{"compound": "LiHS", "space_group": "Ama2", "method": "DFT (PBEsol)", "formation energy [eV/atom]": -0.8, "measured": "LiHS (phase not stated): formation enthalpy = -60.1 kcal/mol, or -0.869 eV/atom (298 K)"}
{"compound": "ZrTi₂Mn₉", "space_group": "C2/m", "method": "DFT (r2SCAN)", "formation energy [eV/atom]": 0.0}
{"compound": "AlTi4N3", "space_group": "P63/mmc", "method": "LAK", "formation energy [eV/atom]": -1.5}
{"compound": "Sc12In3Sn", "space_group": "P4/mmm", "method": "DFT (r2SCAN)", "formation energy [eV/atom]": -0.4}
{"compound": "C₄H₅N₃S", "space_group": "P1̄", "method": "r2SCAN+rVV10", "formation energy [eV/atom]": 0.0}
{"compound": "Mo₃As₂P", "space_group": "R32", "method": "RPA@r2SCAN", "formation energy [eV/atom]": -0.4}
{"compound": "Eu₂Si", "space_group": "Pnma", "method": "DFT (r2SCAN)", "formation energy [eV/atom]": -0.5}
{"compound": "CoNiCd₂", "space_group": "P4/mmm", "method": "DFT (PBEsol)", "formation energy [eV/atom]": 0.2}
{"compound": "NaCl-type HgS", "method": "DFT (r2SCAN)", "formation energy [eV/atom]": 0.0, "measured": "HgS (phase not stated): formation enthalpy = -13.9 kcal/mol (298 K)"}
{"compound": "Ru₇Si₂O₁₂", "space_group": "C2/c", "method": "DFT (r2SCAN)", "remark": "doubtful: a missing or small moment may come from starting with too little spin, or none", "formation energy [eV/atom]": -1.1}
{"compound": "InGeSb", "space_group": "R3̄m", "method": "PET-OMAD-S (machine-learned potential)", "formation energy [eV/atom]": 0.1}
{"compound": "AgCoB", "space_group": "P4/nmm", "method": "AM05", "remark": "doubtful: it includes the strain energy of another functional's geometry", "formation energy [eV/atom]": 0.0}
{"compound": "rock salt HfN", "space_group": "Fm3̄m", "method": "DFT (r2SCAN)", "formation energy [eV/atom]": -1.9, "measured": "formation enthalpy = -1.91 eV/atom (B1, 298 K)"}
{"compound": "Sr3MgV2O9", "space_group": "P-3m1", "method": "PBE+U", "formation energy [eV/atom]": -3.0}
{"compound": "K3FeAs2", "space_group": "Ibam", "method": "r2SCAN+rVV10", "formation energy [eV/atom]": -0.4}
{"compound": "Zn₂SnS₄", "space_group": "I4̄2m", "method": "r2SCAN+rVV10", "formation energy [eV/atom]": -0.7}
{"compound": "NiCo2Al3", "space_group": "P4/mmm", "method": "DFT (PBEsol)", "formation energy [eV/atom]": -0.6}
{"compound": "CrMnPt4Al2", "space_group": "P4mm", "method": "DFT (r2SCAN)", "remark": "doubtful: it includes the strain energy of another functional's geometry", "formation energy [eV/atom]": -0.8}
{"compound": "Sr₃Pd₂Bi₄", "space_group": "C2/m", "method": "r2SCAN+rVV10", "formation energy [eV/atom]": -0.7}
{"compound": "PbSn₄Se₅", "space_group": "C2/m", "method": "PET-OMat-S (machine-learned potential)", "formation energy [eV/atom]": -0.5}
{"compound": "BaAgP", "space_group": "P63/mmc", "method": "DFT (r2SCAN)", "formation energy [eV/atom]": -0.9}
{"compound": "Sr5Al2As6", "space_group": "Pbam", "method": "r2SCAN+rVV10", "formation energy [eV/atom]": -1.2}
{"compound": "NdCo₂B₂", "space_group": "I4/mmm", "method": "DFT (PBEsol)", "formation energy [eV/atom]": -0.5}
{"compound": "Sc3CNCl2", "space_group": "R3m", "method": "r2SCAN+rVV10", "formation energy [eV/atom]": -1.9}
{"compound": "ordered Sc₀.₂₅In₀.₂₅Al₀.₅N", "space_group": "P4̄m2", "method": "DFT (PBEsol)", "formation energy [eV/atom]": -1.1}
{"compound": "BiInO₂", "space_group": "P6₃/mmc", "method": "r2SCAN+rVV10", "formation energy [eV/atom]": -1.4}
{"compound": "In₈Bi₃", "space_group": "C2/m", "method": "r2SCAN+rVV10", "formation energy [eV/atom]": 0.0}
{"compound": "AgSn5Sb4", "space_group": "I4/mmm", "method": "r2SCAN+rVV10", "formation energy [eV/atom]": 0.1}
{"compound": "Pt₃ZrTeSe₇", "space_group": "P3m1", "method": "MS1", "remark": "doubtful: it includes the strain energy of another functional's geometry", "formation energy [eV/atom]": -0.6}
{"compound": "K₂PdBr₂Cl₄", "space_group": "I4/mmm", "method": "r2SCAN+rVV10", "formation energy [eV/atom]": -1.3}
{"compound": "HfTaZr", "space_group": "I4mm", "method": "vdW-DF3-opt2", "remark": "doubtful: it includes the strain energy of another functional's geometry", "formation energy [eV/atom]": 0.1}
{"compound": "Pd2HfGa", "space_group": "Fm-3m", "method": "B3LYP", "formation energy [eV/atom]": -0.8}